DFT results

crystal	symmetry	case	theory	remark	result
monoclinic Zn$_3$(BO$_3$)$_2$	-	-	an optimally tuned hybrid with spin-orbit coupling	-	calculated energy gap 6.4 eV
rhombohedral GeSbTe$_3$	R3m, #160	-	r²SCAN+rVV10	-	formation enthalpy -0.1 eV/atom
trigonal intermetallic Pd$_3$AgCu$_2$	P$\bar{3}$m1, #164	-	r²SCAN	-	formation enthalpy -0.1 eV/atom
rhombohedral BeZn$_4$S$_2$Se$_3$	R3m, #160	-	r²SCAN	-	formation enthalpy -0.9 eV/atom
Ir7Pt	Fm-3m	neutral Ir vacancy (next to 12 Ir), 32-atom cell	r²SCAN+SOC	-	electronic density of states near the Fermi level (within about 0.4 eV) 1.052 states/eV per atom
trigonal barium cobalt ruthenium oxide (BaCoRuO$_6$)	P312, #149	-	r²SCAN+U	-	Néel temperature 23 K; magnetic transition temperature from mean-field theory (MFT) 30 K; Curie–Weiss temperature 5.7 K; bandwidth of the spin-wave dispersion 19 meV; largest spin-wave velocity 5.4 km s⁻¹
orthorhombic NbOF$_3$	P2$_1$2$_1$2$_1$, #19	-	HSE06	-	calculated E$_g$ (direct) 5.43 eV; calculated fundamental gap including spin–orbit effects 5.38 eV
orthorhombic intermetallic Pt$_8$Cu$_7$In$_3$(331)	Cmmm, #65	-	the study of a molecule's splitting in DFT (r²SCAN, on a path from the gas that only a learned potential relaxed)	on (331)	H$_2$ dissociation barrier starting from the gas-phase molecule at the r2SCAN level 0 eV
amorphous La$_{0.49}$Ti$_{0.23}$Zr$_{0.16}$Hf$_{0.12}$O$_{1.755}$	-	-	r²SCAN+rVV10	a learned potential made the glass	average Z*(Hf) 4.88 e; average Z*(La) 4.24 e; average Z*(O) -2.56 e; average Z*(Ti) 4.44 e; average Z*(Zr) 4.97 e
monoclinic thallium actinium iodide (TlAcI$_4$)	C2/m, #12	-	HSE06	-	calculated energy gap 3.1 eV
CrMoF6	R-3	at 300 K	r²SCAN+U	-	κ$_{lat}$ 11 W m-1 K-1; lattice contribution to thermal conductivity in the isotopically pure limit 11 W m-1 K-1; lattice thermal conductivity at a crystallite size of 100 nm 7.8 W m-1 K-1; phonon thermal diffusivity 4.3 mm²/s; C$_V$/V 2.61 MJ/(m³ K); C$_v$-weighted anharmonic phonon linewidth as % of frequency 1.7
alpha-TiAu(100)	-	a half layer of TiAu termination above TiAu	r²SCAN	-	directionally averaged tensile surface stress 2.1 N/m
Zr3Sb	Pm-3m	-	HISS	-	calculated energy gap 0.0 eV
monoclinic silver titanium fluoride (AgTiF$_5$)	C2/c, #15	-	r²SCAN	-	average phonon frequency of the Ag atoms 81 cm-1; average phonon frequency of the Ti atoms 350 cm-1; average phonon frequency of the F atoms 275 cm-1
hexagonal intermetallic Sr$_2$CaAg$_6$	P6/mmm, #191	-	r²SCAN	-	D(E$_F$) 0.37 per eV per atom
CsSrScBr6	P-31c	-	r²SCAN+rVV10	-	Sc–Br nearest-neighbor distance 2.66 Å; Sr–Br nearest-neighbor distance 3.03 Å; Cs–Br nearest-neighbor distance 3.55 Å